crystal & space group & functional & result \\
\hline
La₃Rh₂Zn₄ & C2/m, #12 & DFT-r2SCAN & cell volume (18 atoms) 398.5 Å³ \\
Sr₄CuAu₃ & Pmm2, #25 & DFT-r2SCAN & cell volume 233.8 Å³; number of formula units Z 1; volume per atom 29.22 Å³ \\
tetragonal zircon BiVO₄ & I4₁/amd, #141 & r²SCAN+rVV10 & cell volume (24 atoms) 340.1 Å³ \\
Rb₈Zn₈Mo₁₂O₄₇(O₂) & P1, #1 & DFT-r2SCAN & cell volume (Z = 1) 1220 Å³ \\
Sb2Se3 & P21/m & DFT-HSE06 & cell volume 299.5 Å³; number of atoms in the cell 10 \\
Ca₁₅PbBi₃₂O₆₄ & C2/m, #12 & r²SCAN+rVV10 & cell volume 3808 Å³; number of atoms in the cell 224; volume per atom 17.00 Å³ \\
Sr₃PO₄N & Cc, #9 & DFT-r2SCAN & cell volume 512.6 Å³; number of formula units Z 4 \\
KZr3AsS4 & P2/m & r²SCAN+rVV10 & cell volume 441.0 Å³; number of atoms in the cell 18 \\
KAgAl₂Cl₈ & R-3, #148 & r²SCAN+rVV10 & cell volume (hexagonal axes) 914.4 Å³; number of atoms in the cell 36 \\
Ta₂MoN₃ & P3, #143 & DFT-PBEsol & cell volume 132.1 Å³; number of formula units Z 2 \\
In3AlSb2As2 & C2 & DFT-r2SCAN & cell volume 481.6 Å³; number of formula units Z 2; volume per atom 30.10 Å³ \\
ZrAuZnSn & Pmmm & SCAN & cell volume (Z = 1) 74.31 Å³; volume per atom 18.58 Å³ \\
Te₂SO₃ & P1, #1 & r²SCAN+rVV10 & cell volume (Z = 10) 1194 Å³; volume per atom 19.90 Å³ \\
CaZn₃O₄ & P3m1, #156 & SevenNet-l3i5 (machine-learned potential) & cell volume (Z = 2) 218.6 Å³ \\
Sr2Sc2O5 & P4/mmm & DFT-r2SCAN & cell volume (Z = 1) 130.8 Å³; volume per atom 14.54 Å³ \\
Zr3H5 & C2/m & DFT-r2SCAN & cell volume (32 atoms) 327.4 Å³ \\